Formula; Symmetry; Functional; Energy above the convex hull [meV per atom]; E_coh [eV/atom]; Density of states at the Fermi energy [per eV per atom]; Unrenormalized Sommerfeld coefficient γ0 [mJ/(mol K²)]; D_calc [g/cm3]; SOC-corrected formation energy [eV/atom]
ThRu3C; Pm-3m; r²SCAN; 0.0; 6.79; 0.38; 4.45; 12.18; -0.310